First-principles data

When intermetallic Pd₇CuAu (Cm) is calculated with r2SCAN, the average volume per atom is 15 A^3/atom. When intermetallic Sc₂RhCoGa₄ (Amm2) is calculated with PBEsol, the average volume per atom is 16 A^3/atom.